Computed values

crystal, symmetry, theory, result
BeSiF6, Fm-3m, r2SCAN0, cell volume 315.8 Å³; number of formula units Z 4
BeBrCl, Pbam, LDA, unit cell volume 269.2 Å³; number of formula units Z 4; volume per atom 22.43 Å³
Pd3VTi4, P4/mmm, r2SCAN, conventional cell volume (8 atoms) 123.5 Å³; volume per atom 15.44 Å³
Ca2PtGa, R3m, r2SCAN+rVV10, "unit-cell volume (hexagonal axes, 12 atoms) 342.1 Å³; volume per atom 28.51 Å³"
MgSiN2, R-3m, MACE-MPA-0+D3(BJ) (machine-learned potential), "volume of the unit cell (hexagonal axes, Z = 3) 100.4 Å³; volume per atom 8.363 Å³"
Al2Mn5VSi10, P2, r2SCAN, unit cell volume 213.3 Å³; number of atoms in the cell 18; volume per atom 11.85 Å³
PbGe3, P3m1, PBEsol, conventional cell volume (Z = 2) 210.9 Å³
In2GaAl3P6, P-4m2, r2SCAN, unit-cell volume (12 atoms) 265.2 Å³
AlGa2In3N6, P3m1, PBE, volume of the conventional unit cell (Z = 1) 164.3 Å³
ZrSc4C2N3, R-3m, r2SCAN, "cell volume V (hexagonal axes, Z = 3) 360.6 Å³"
ZnMgSe2, P3m1, PBE, unit cell volume 100.9 Å³; number of formula units Z 1
AuPdCa2, Fm-3m, LDA, unit cell volume (Z = 4) 332.0 Å³